Calculated properties

We ran PBE+D3(BJ) on TaAsI in P-6m2 and found that its conventional cell volume is 134.3 Å³ and its number of formula units Z is 2.
When Ge2Sn2SeTe3 in P4mm is calculated with PET-OMat-S (machine-learned potential), the conventional cell volume is 234.1 Å³ and the number of formula units Z is 1.